First-principles data

DFT (r2SCAN) predicts that lithium hexafluorosilicate (Li2SiF6) (P321) has an average volume per atom of 9.6 Å³/atom. SevenNet-0+D3(BJ) (machine-learned potential) predicts that GaAlSTeSe (P1) (biaxial ε_∥ = -1%, (100) plane) has an average volume per atom of 24.8 Å³/atom. OFR2 predicts that PbZn3Te2Se2 (Cmm2) has an average volume per atom of 27.5 Å³/atom. DFT (r2SCAN) predicts that BiScO4 (P4/m) has an average volume per atom of 16.2 Å³/atom. DFT (r2SCAN) predicts that MgSn5 (P-62m) has an average volume per atom of 25.9 Å³/atom. DFT (r2SCAN) gives Ca2NiIn8 (P4/mmm) an average volume per atom of 23.7 Å³/atom. DFT-LDA predicts that HfZrMoIr (F-43m) has an average volume per atom of 16.9 Å³/atom. DFT (r2SCAN) predicts that MgLi4P2 (P4_2/mnm) (remark: doubtful: two programs disagree under PBEsol) has an average volume per atom of 15.1 Å³/atom. DFT (r2SCAN) predicts that Ti3Pb (Cmcm) has an average volume per atom of 18.4 Å³/atom. r²SCANh gives Ga2GeS (I-42d) an average volume per atom of 21.9 Å³/atom. PBEsol+U gives BeCuAgCl4 (I-4) an average volume per atom of 22.0 Å³/atom. PET-OMAD-S (machine-learned potential) predicts that MgPb3TeSe3 (Pm) has an average volume per atom of 28.0 Å³/atom.